## Ba3IrCl2 [#12]
r2SCAN+rVV10 results
calculated fundamental gap including spin–orbit effects: 0.00 eV

## Ba3FeBi2O9 [#164], [11-20], [1-100] shear strain component = +6.75%
PET-OMat-S (machine-learned potential) results
remark: without LO-TO splitting
ω_max(Γ): 608 cm-1

## LiNb2OTe4Cl10 [#1]
r2SCAN+rVV10 results
4d-projected electron count per Nb site in the occupied bands: 2.9
niobium 4d band centre (filled states only, Fermi level at zero): -5.48 eV
2p-projected electron count per O site in the occupied bands: 4.7
oxygen 2p band centre (filled states only, Fermi level at zero): -5.84 eV
5s-projected electron count per Te site in the occupied bands: 1.9
tellurium 5s band centre (filled states only, Fermi level at zero): -11.59 eV

## WCl4 [#12]
r2SCAN+rVV10, corrected for spin-orbit coupling results
ΔE_f: -1.1 eV per atom
lab value: formation enthalpy -443 kJ/mol (298 K)

## HfO2 [#60], uniaxial [001] strain of -1.5%
DD-RSH-CAM results
calculated electronic band gap: 7.6 eV
lab value: unstrained HfO2 (phase not stated): band gap 6.0 eV

## Ag2CdGeTe3Se [#8], In at the Cd position
HSE06 results
ε(1+/0) − E_v: 0.63 eV
E_c − ε(1+/0): 0.01 eV

## Sc6IrSe2 [#189]
r²SCAN results
reflectivity for light of wavelength 450 nm: 36 %
reflectivity for light of wavelength 550 nm: 53 %
reflectivity for light of wavelength 633 nm: 59 %
reflectivity for light of wavelength 650 nm: 60 %

## ScAlSi2 [#119]
r²SCAN results
real part ε_1 of the complex permittivity for 633 nm light: 2.3
imaginary part of the dielectric function at 633 nm: 40

## Hf3Ti [#25]
r²SCAN results
DOS at E_F: 0.69 per eV per atom

## L12 TiZn3 [#221]
HSE06 results
calculated electronic band gap: 0.0 eV

## wurtzite ZnSe [#186], C at the Se position, 1 out of 18
HSE06 results
calculated widest band gap in the vicinity of the Fermi level: 1.860 eV
calculated HOMO-LUMO gap: 0.000 eV
total magnetic moment per cell: 2 μ_B
largest single-site spin moment (m_max): 0.498 μ_B
lab value: undoped ZnSe (wurtzite, P63mc): band gap 2.83 eV

## rock-salt TbSe [Fm-3m]
r²SCAN results
elastic constant C11: 218 GPa
elastic constant C12: 22.7 GPa
elastic constant C44: 14.9 GPa

## YRhGe [P-62m]
r²SCAN results
volume-specific absorption cross-section σ_abs/V of a small sphere in H₂O (400–700 nm): 17 μm²/μm³
volume-specific absorption cross-section σ_abs/V of a small sphere in H₂O (700–1350 nm): 6.2 μm²/μm³

## C4H9PO4S [#7]
SevenNet-l3i5+D3(BJ) (machine-learned potential) results
cell volume per atom: 10 Å³ per atom

## Ag2ZnSnS4 [I-42m], Ni on Sn's site, in the growth that favours it most
r2SCAN with HSE06 band edges results
E_form at the VBM (q = +2): 1.90 eV
E_form at the VBM (q = +1): 1.36 eV
E_form at the VBM (q = 0): 1.63 eV
E_form at the VBM (q = -1): 2.31 eV
E_form at the VBM (q = -2): 3.81 eV

## cubic BAs [#216], under biaxial strain of +2% in the (110) plane
HSE06 results
wavenumber of the lowest-lying optical phonon at the Brillouin zone centre (negative if imaginary): 684.0 cm-1

## HgGeBiSb [#24], superlattice with 1/1 periodicity
PBEsol results
calculated electronic band gap: 0.0 eV

## Cs3MgCd2Cl9 [#164]
HSE06 results
calculated electronic band gap: 4.0 eV

## Ta6Co6Al [#166]
r²SCAN results
bulk modulus K: 197 GPa

## Sr2CrMn2As2O2 [I4/mmm]
r²SCAN results
largest atom-resolved magnetic moment: 3.86 μ_B
saturation magnetic polarisation J_s: 0.00 T
energy change from FM to the most stable non-FM ordering: -366 meV per magnetic atom

## P4/mmm NbRu(101)/P6_3/mmc AgAlO2(10-10)
r2SCAN+rVV10 results
remark: this method failed a lab check: work of separation
work of separation: 2.30 J/m^2

## NaAlSe2(001) surface [#12], film thickness 5.6 Å
PBEsol results
surface ionization energy: 6.1 eV

## BaAu2O4 [#88], electron carriers
HSE06+SOC results
remark: The electrons are so heavy that they may hop rather than move in bands, which the calculation assumes
thermopower S with 1e+18 carriers/cm³ at 600 K: -777 μV/K
thermopower S with 1e+19 carriers/cm³ at 600 K: -578 μV/K
thermopower S with 1e+20 carriers/cm³ at 600 K: -380 μV/K
thermopower S with 1e+21 carriers/cm³ at 600 K: -181 μV/K

## K2ReF6 [P-3m1]
r²SCAN results
asymptotic Curie temperature: -9.6 K